DFT (PBE) gives ScVCo₂Sb₂ in I4̄2d a unit cell volume of 417.4 Å³ and a number of atoms in the cell of 24.
GFN1-xTB (tight binding) predicts that SnCSi₆ in Pm has a unit cell volume (8 atoms) of 156.2 Å³.
SCAN predicts that YAgO₃ in P6₃cm has a unit cell volume (30 atoms) of 408.4 Å³ and a volume per atom of 13.61 Å³.
r2SCAN meta-GGA predicts that ordered AgTe₀.₅S₁.₅ in Cc has a unit cell volume (24 atoms) of 567.9 Å³.
optB86b-vdW predicts that tetragonal BiOI in P4/nmm has a unit cell volume of 148.1 Å³, a number of atoms in the cell of 6 and a volume per atom of 24.69 Å³.
HSE06+D3(BJ) predicts that TaPtS₃Se in P3m1 has a unit cell volume of 111.2 Å³ and a number of atoms in the cell of 6.
r²SCAN+rVV10 predicts that AgHg2InTe4 in I-42m has a unit cell volume (Z = 2) of 546.4 Å³.
DFT (PBEsol) predicts that CsCl-type NiAl has a unit cell volume (2 atoms) of 23.56 Å³.
OFR2 predicts that HfRhPdZn in I4̄m2 has a unit cell volume of 121.5 Å³ and a number of formula units Z of 2.
r2SCAN meta-GGA predicts that PtSnGe in P2₁ has a unit cell volume (Z = 4) of 250.0 Å³.
DFT (PBE) gives Ni₇Zn₅C₃ in Pmma a unit cell volume (30 atoms) of 324.9 Å³ and a volume per atom of 10.83 Å³.
r²SCAN+rVV10 gives Sn₂WMoTe₈ in P3m1 a unit cell volume of 339.4 Å³ and a number of atoms in the cell of 12.
r²SCAN+rVV10 predicts that IrO(Se₂O₅)(SeO₃) in Cc has a unit cell volume of 713.4 Å³, a number of atoms in the cell of 52 and a volume per atom of 13.72 Å³.
DFT (PBEsol) predicts that Sc₂AsTe in P6₃/mmc has a unit cell volume of 175.8 Å³ and a number of formula units Z of 2.
DFT (PBE) predicts that Hf₃SnO₈ in P4̄m2 has a unit cell volume (12 atoms) of 137.7 Å³.
rev-vdW-DF2 predicts that 4H-SnS₂ in P6₃mc has a unit cell volume of 138.4 Å³ and a number of formula units Z of 2.